DFT results

## Sr2SiO3Cl2 [I4/m, tetragonal]
r2SCAN meta-GGA results
Sr-projected ⟨ωph⟩: 126 cm⁻¹
Si-projected ⟨ωph⟩: 591 cm⁻¹
O-projected ⟨ωph⟩: 482 cm⁻¹
Cl-projected ⟨ωph⟩: 144 cm⁻¹

## Fe3Ga2 [R-3m, rhombohedral]
r2SCAN meta-GGA results
mass density: 7.44 g/cm^3

## CaLa2GaN [P4/mmm, tetragonal]
r²SCAN+rVV10 results
⟨ε2^inter⟩ (800–2500 nm): 18

## amorphous Sn65In21Zn14 oxide
r2SCAN meta-GGA results
remark: a learned potential made the glass
DC dielectric constant: 14.436

## Sc5Ge2 [R-3m]
r2SCAN meta-GGA results
V/N: 21 Å³/atom

## MoCr4Pt [F-43m, cubic], W substituting for Cr, 1 in 16
LAK results
remark: doubtful: it includes the strain energy of another functional's geometry
ΔE_sub: -0.1 eV

## RbTmO2 [R-3m, rhombohedral], missing Rb atom, in the growth that favours it most
r²SCAN with HSE06 band edges results
remark: further charges may be stable
formation energy with the Fermi level at midgap: -0.44 eV

## CuAlP2Se6 [R3, rhombohedral]
r²SCAN with spin–orbit coupling results
SOC-corrected r2SCAN band gap: 1.63 eV

## Ca3YZr2As6 [C2/m]
r2SCAN meta-GGA results
unscreened Drude plasma frequency ħω_p: 2.62 eV
minimum principal-axis bare plasma energy ħω_p,min: 2.12 eV
lowest plasmon excitation energy: 16.28 eV
solar absorptivity of the opaque material: 61 %
daylight transmittance of a 10 nm film: 41 %
bandwidth of hyperbolic dispersion: 0.00 eV

## C16H20CoN14S2 [P-1, triclinic]
r²SCAN+rVV10 results
electric field gradient Vzz at Co: 11.3 ×10²¹ V/m²
asymmetry parameter of the electric field gradient at Co: 0.32
abs(CQ) for Co: 115 MHz
maximum cobalt nuclear quadrupole resonance (NQR) frequency: 24.4 MHz
electric field gradient Vzz at S: 20.7 ×10²¹ V/m²
asymmetry parameter of the electric field gradient at S: 0.07

## Sr4Pd [I4/mmm]
r²SCAN+rVV10 results
elastic stiffness constant C11: 37.4 GPa
elastic stiffness constant C12: 11.2 GPa
elastic stiffness constant C13: 8.4 GPa
elastic stiffness constant C33: 23.1 GPa
elastic stiffness constant C44: 10.0 GPa
elastic stiffness constant C66: 11.5 GPa

## ScPtAl4 [Cmcm, orthorhombic]
r2SCAN meta-GGA results
Sc 3d PDOS at EF (states/eV/Sc atom): 0.63
Pt 5d PDOS at EF (states/eV/Pt atom): 0.11
Al 3p PDOS at EF (states/eV/Al atom): 0.18

## La3Pt4Cu2 [C2/m, monoclinic]
r2SCAN meta-GGA results
reflectance at 450 nm: 52 %
reflectance at 550 nm: 51 %
reflectance at 633 nm: 46 %
reflectance at 650 nm: 45 %

## NbPd4Au [C2/m, monoclinic]
r2SCAN meta-GGA results
enthalpy of formation: -0.3 eV atom⁻¹

## LiMg3Sb3 [P21/m]
r²SCAN+rVV10 results
mass density: 3.99 g/cm^3
cohesive energy: 2.53 eV atom⁻¹
D(EF): 0.425 per eV per atom

## Na3H2At [I4/mmm, tetragonal], +1% biaxial strain in the (001) plane
HSE06+BSE results
binding energy of the lowest zero-momentum exciton: 0.634 eV
lowest dipole-allowed exciton energy: 3.803 eV
589 nm refractive index with excitonic contributions included: 2.252

## KDyP4O12 [C2/c, monoclinic]
r2SCAN meta-GGA results
ε_inf: 2.60
optical index n: 1.61
refractive index anisotropy (Δn): 0.008
reflectivity below the band gap: 0.055
αel: 19.4 Å³ per formula unit
highest LO frequency of the IR-active modes: 1357 cm⁻¹

## LuRhF6 [Fm-3m, cubic]
r2SCAN meta-GGA results
electric field gradient Vzz at Lu: 0.00 ×10²¹ V/m²
electric field gradient Vzz at Rh: 0.00 ×10²¹ V/m²
electric field gradient Vzz at F: 15.8 ×10²¹ V/m²
asymmetry parameter of the electric field gradient at F: 0.00

## Fr3Pb2F7 [I4/mmm, tetragonal]
r2SCAN meta-GGA results
splitting of the top two valence bands: 0.50 eV

## SrCa3Te4 [Cmmm, orthorhombic]
r²SCAN+rVV10 results
compression modulus: 40 GPa

## SrAgVO4 [P21/m, monoclinic], (010)-oriented surface, terminated by O over SrAgVO2, from the bulk band edges
r2SCAN meta-GGA results
surface ionization potential (IP): 6.5 eV

## Sr2CoRuO6 [C2/m]
HSE06 hybrid DFT results
ε_inf: 6.79
optical index n: 2.61
refractive index anisotropy (Δn): 0.371
reflectivity below the band gap: 0.198
αel: 18.8 Å³ per formula unit

## YP5 (yttrium pentaphosphide) [P21/m, monoclinic]
r2SCAN meta-GGA results
energy above the convex hull: 0.0 meV per atom
cohesive energy: 4.16 eV atom⁻¹
mass density: 3.30 g/cm^3

## KHg2InS4 [I222, orthorhombic]
r²SCAN+rVV10 results
elastic stiffness constant C44: 8.9 GPa
elastic stiffness constant C55: 13.3 GPa
elastic stiffness constant C66: 18.3 GPa

## Ba3SrAg4Se6 [Cm, monoclinic]
N12 results
V/N: 27 Å³/atom

## Ag2AuAlF6 [C2/m], at 300 K
r2SCAN meta-GGA results
wavenumber below which vibrational modes carry 50% of the heat current: 40 cm⁻¹
wavenumber below which vibrational modes carry 90% of the heat current: 213 cm⁻¹

## Ti2WPd [Immm]
HSE06 hybrid DFT results
density of electronic states g(E) within roughly 0.4 eV on either side of the Fermi level: 0.353 states/eV per atom

## C10H12CoNO7P [P-1, triclinic]
r²SCAN+rVV10 results
elastic stiffness constant C44: 20.3 GPa
elastic stiffness constant C55: 12.0 GPa
elastic stiffness constant C66: 17.1 GPa
elastic stiffness constant C14: -3.9 GPa
elastic stiffness constant C15: 4.1 GPa
elastic stiffness constant C16: 0.1 GPa

## V2Fe3Co4 [C2/m, monoclinic]
r2SCAN meta-GGA results
V 3d PDOS at EF (states/eV/V atom): 1.03
Fe 3d PDOS at EF (states/eV/Fe atom): 0.45
Co 3d PDOS at EF (states/eV/Co atom): 0.67

## tetragonal MoO2(001)/CaO(100) interface
r²SCAN+rVV10 results
remark: this method failed a lab check: work of separation
work of interfacial separation: 1.52 J/m²

## Co16Fe69Sc15 glass
r2SCAN meta-GGA results
remark: a learned potential made the glass
ρ: 6.795 g/cm^3
average number of nearest neighbors per atom: 12.53
mean bond length ⟨d⟩: 2.662 angstrom
per-atom formation energy: 0.034 eV atom⁻¹

## AgNi5Se8 [F-43m, cubic]
HSE06 hybrid DFT results
theoretical Eg: 0.0 eV